First-principles data

cubic Ba2TlNbO6 [Fm-3m, cubic] was studied in PBEsol, where its unit cell volume (Z = 4) equals 593.2 Å³.

monoclinic Ag2HgSnSe3S [Cm, monoclinic] was studied in r2SCAN+rVV10, where its unit cell volume (Z = 2) equals 427.0 Å³.

Within MACE-MPA-0 (machine-learned potential), orthorhombic TaAu [Cmme, orthorhombic] is found to have a volume of the conventional unit cell of 143.9 Å³ and a number of atoms in the cell of 8.

Within SevenNet-0 (machine-learned potential), trigonal Zr2Ni4ZnAl [P-3m1, trigonal] is found to have a unit cell volume of 118.3 Å³ and a number of formula units Z of 1.

Within r2SCAN, shcherbinaite (V2O5) is found to have a unit cell volume (14 atoms) of 177.9 Å³ and a volume per atom of 12.71 Å³.

trigonal PtAuBi2 [P-3m1, trigonal] was studied in r2SCAN+rVV10, where its volume of the unit cell (4 atoms) equals 96.32 Å³.

tetragonal Mg4AlSn [P4/mmm, tetragonal] was studied in PET-MAD-S 1.6 (machine-learned potential), where its conventional cell volume equals 150.4 Å³, its number of atoms in the cell equals 6 and its volume per atom equals 25.06 Å³.

Within r2SCAN+rVV10, monoclinic Ca2CdAs2 [Cm, monoclinic] is found to have a cell volume V (Z = 10) of 1231 Å³.